Simulation summary

We ran r2SCAN+rVV10 on BeGeSb2 [I-42d] and found that its bulk modulus is 60 GPa.
We ran HSE06 on KPbMnBr5 [C2/c] and found that its calculated least direct gap is 4.24 eV and its calculated band gap with spin-orbit coupling is 3.45 eV.
When chromium hexacarbonyl [Pnma] is calculated with revPBE (remark: it relaxed far from the starting structure), the formation energy is -0.78 eV per atom.
When a scandium-on-niobium antisite (Sc_Nb) in Sc11Nb3O24 [P1] (site at 0.39 0.68 0.84, multiplicity 1, Wyckoff letter a) is calculated with HSE06, the transition level above valence band (0/-2) is 1.10 eV and the transition level below conduction band (0/-2) is 3.70 eV.
We ran r2SCAN+rVV10 on C14H12CdN4OS2 [C2/c] and found that its nearest neighbours (Cd–N) is 2.30 Å.
We ran r2SCAN shifted to the HSE06 gap on CuMgF6 [P312] and found that its refractive index at 589 nm (across c) is 2.37 and its refractive index at 589 nm (along c) is 2.00.
When Ru2HfGa [P4/mmm] is calculated with r2SCAN, the interband ε2 (3 eV) is 15 and the interband ε2 (5 eV) is 16.
We ran r2SCAN on LaIrC2 [Cc] and found that its elastic constant (C44) is 48.0 GPa, its elastic constant (C55) is 44.9 GPa, its elastic constant (C66) is 81.6 GPa, its elastic constant (C15) is 11.0 GPa, its elastic constant (C25) is -4.9 GPa and its elastic constant (C35) is 9.7 GPa.
When HfMo3Se2Te6 [P3m1] (+1.2% strain applied along the [0001] axis) is calculated with PBEsol, the density of states within about 0.4 eV of the Fermi level is 0.240 states/eV per atom.
We ran r2SCAN on NiPtCuSn [Pmmm] and found that its absorption of a small sphere in water (400 to 700 nm) is 17 μm²/μm³ and its absorption of a small sphere in water (700 to 1350 nm) is 5.5 μm²/μm³.
When K2In3 [I4/mmm] is calculated with r2SCAN, the electrons per atom (filled shells, K 3p) is 6.0, the band centre from the valence band top (filled shells, K 3p) is -15.67 eV, the electrons per atom (filled shells, In 5s) is 1.2, the band centre from the valence band top (filled shells, In 5s) is -5.15 eV, the electrons per atom (filled shells, In 5p) is 2.3 and the band centre from the valence band top (filled shells, In 5p) is -2.09 eV.
We ran r2SCAN on ordered Zr0.75Hf0.25N [Pmm2] and found that its volume is 11.9 Å³ per atom.
When C9H9NO2 [P-1] is calculated with r2SCAN+rVV10, the electron mass (at 22° from the normal to the bc plane) is 1.3 m_e, the electron mass (at 21° from [01−1]) is 2.6 m_e and the electron mass (at 12° from [011]) is 24 m_e.
When β-MoTe2(001)/hexagonal AlN(0001)A is calculated with r2SCAN+rVV10 (remark: this method failed a lab check: work of separation), the work of separation is 1.06 J/m².
When V3Ru2 [C2/m] is calculated with PBEsol, the density of states within about 0.4 eV of the Fermi level is 0.936 states/eV per atom, the shear modulus (Hill average) is 123.2 GPa, the Young's modulus (Hill average) is 319.6 GPa, the highest zone-centre vibration of the computed cell is 304.1 cm⁻¹, the Poisson's ratio (Hill average) is 0.297 and the longitudinal speed of sound in a polycrystal is 6.866 km/s.
When Ni2In-type dicobalt germanide is calculated with r2SCAN (remark: has imaginary modes), the most imaginary phonon frequency is -71 cm-1 and the highest phonon frequency is 319 cm-1.
We ran r2SCAN on La2Ag4Zn3Al [P-4m2] and found that its field gradient Vzz (La) is 4.75 ×10²¹ V/m², its field gradient's asymmetry (La) is 0.63, its quadrupole coupling size (La) is 23.6 MHz, its highest NQR line (La) is 4.85 MHz, its field gradient Vzz (Al) is -1.36 ×10²¹ V/m² and its field gradient's asymmetry (Al) is 0.00.
We ran AM05 on Mn5FeC2 [Pmn21] (under an applied pressure of 6 GPa) and found that its calculated band gap is 0.00 eV.
When the (001) facet of BaAu2GeSe4 [I222] (terminated by AuSe2 over BaGe, from the bulk band edges) is calculated with HSE06, the surface ionization energy is 5.09 eV.
We ran r2SCAN on Bi5Rh2O12 [C2/m] and found that its unscreened plasma energy of free electrons is 1.39 eV, its least unscreened plasma energy over polarisations is 0.78 eV, its lowest plasmon is 1.60 eV, its width of clear window above plasmon is 0.00 eV, its sunlight absorbed by an opaque piece is 72 % and its daylight through a 10 nm film is 78 %.
We ran r2SCAN+U on K2NiO2 [I4/mmm] (temperature: 300 K) and found that its lattice thermal conductivity within one 100 nm grain (a) is 2.5 W/(m K), its lattice thermal conductivity within one 100 nm grain (b) is 2.5 W/(m K) and its lattice thermal conductivity within one 100 nm grain (c) is 4.0 W/(m K).
When InSn2Bi [Pmmn] is calculated with r2SCAN+rVV10, the shear modulus is 24.6 GPa, the Young's modulus is 64.0 GPa, the Poisson ratio is 0.30, the density is 8.28 g/cm³, the hydrostatic bulk modulus is 53.9 GPa and the universal anisotropy index is 1.7.
When Fr3O4At [Imm2] is calculated with HSE06, the calculated band gap is 3.01 eV.
When Zn3TeSe2 [Cc] is calculated with r2SCAN+rVV10 shifted to the HSE06 gap, the calculated onset above band gap is 0.08 eV, the onset of direct absorption at 10 per μm is 3.53 eV, the direct absorption at 589 nm is 0.00 per μm and the efficiency of an ideal solar cell 0.5 μm thick by direct absorption is 14.9 %.